## BNa3S3 (space group P-1)
PBE results
B_0: 23 GPa